First-principles data

According to r²SCAN-L, Ge4 S1 Se2 Te1 [R3m, rhombohedral] has an atomic volume of 24.5 Å^3/atom.